## AgInS2 (No. 166), inner-shell 2p3/2 electrons of S atoms
HSE06 hybrid DFT results
BE relative to the VBM: 160.30 eV

## BaGe4O9 (No. 150), inner-shell 3d electrons of Ba atoms, reference: barium, in space group 229
r2SCAN meta-GGA results
BE relative to the VBM: 778.13 eV
binding energy shift ΔE_B: -2.37 eV
ΔBE (initial-state contribution): -4.73 eV
final-state relaxation component of ΔBE: 2.36 eV